According to PBE, ordered Hf0.5Zr0.5Se2 [P-4m2, no. 115] has a cell volume V of 144.9 Å³ and a number of atoms in the cell of 6.
At the r²SCAN+U level, Ca2AgNi2(AsO4)3 [C2/c, no. 15] shows a cell volume V (80 atoms) of 992.0 Å³.
At the SevenNet-0 (machine-learned potential) level, RuCuAl4 [P4/nmm] shows a cell volume V of 201.5 Å³ and a number of formula units Z of 2.
At the r2SCAN level, Cd2Zn2SeTe3 [R3m, no. 160] shows a cell volume V (hexagonal axes) of 726.2 Å³ and a number of formula units Z of 3.